Computed values

With rVV10, we obtain for La₅Si₃ [I4/mcm, No. 140] an energy of formation of -0.54 eV per atom.

Calculations on CsNp3O9 [P6/mmm] with r²SCAN yield a hole mass (in the ab plane) of 16 m_e and a hole mass (along c) of 25 m_e.

Calculations on tetragonal caesium superoxide [I4/mmm, No. 139] with PBE0 yield a computed least direct gap of 3.31 eV.

Calculations on Sr₃Al₂Si₂ [Immm, No. 71] with r2SCAN + SOC (remark: The undoped crystal's own electrons and holes change the coefficient by 10 μV/K or more up to 10²¹ per cm³ at 300 K, up to 10²¹ at 600 K and up to 10²¹ at 900 K, and the second set's often at heavier doping and lower temperature too. Those values, of which some even have their sign reversed, hang on the overlap, and on giving electrons and holes the same relaxation time. r2SCAN can close a real gap. HSE06 gives these bands no gap) yield a undoped conductivity over relaxation time (c, 300 K) of 11 ×10¹⁸ per Ω m s, a undoped conductivity over relaxation time (c, 600 K) of 11 ×10¹⁸ per Ω m s and a undoped conductivity over relaxation time (c, 900 K) of 11 ×10¹⁸ per Ω m s.

Calculations on Bi₂MgMnS₄Cl₂ [C2/m, No. 12] with r²SCAN yield a net moment of 0.00 μB per atom.

With r²SCAN, we obtain for Na₂BO₂(OH) [Pnma, No. 62] a computed band gap of 4.60 eV.

Calculations on Hf3BN2 [Immm] with r²SCAN yield a density of states within about 0.2 eV of the Fermi level of 0.205 states/eV per atom.

With r2SCAN+rVV10, we obtain for K₂CaMgAs₂ [P4̄m2, No. 115] an electron density of states mass of 0.20 m_e, an effective density of conduction states at 300 K of 2.3e+18 per cm³, a distance to the next conduction band of 1.01 eV, a hole mass of 2.7 m_e, a hole density of states mass of 12 m_e and an effective density of valence states at 300 K of 1e+21 per cm³.